CdGaAlTe₄ (space group I4̄, tetragonal), (100) surface / r2SCAN meta-GGA / surface energy σ 0.38 J m-2
NiTiO3 (space group R3c), (10-14) surface / r2SCAN+U (remark: may be polar) / surface energy σ 2.14 J m-2
Ta₅Mo₂ (space group C2/m, monoclinic), (001) surface, 14.3 Å thick layer / HSE06 hybrid DFT (remark: doubtful: it includes the strain energy of another functional's geometry) / surface energy σ 3.19 J m-2
Rb₆CaF₈ (space group Fm3̄m, cubic), (110) surface / r2SCAN meta-GGA / surface energy σ 0.41 J m-2
LiMn₃O₆ (space group C2/c, monoclinic), (401̄) surface / r2SCAN meta-GGA / surface energy σ 1.00 J m-2
Hf₂ZrNi₉ (space group P6₃/mmc, hexagonal), (101̄2) surface, NSP calculation / r2SCAN meta-GGA / surface energy σ 2.57 J m-2
PbC₄O₄ (space group I4/mcm, tetragonal), (112) surface / r2SCAN+rVV10 / surface energy σ 0.50 J m-2
LiIr4Al3 (space group I4/mmm), (100) surface / r2SCAN meta-GGA / surface energy σ 2.47 J m-2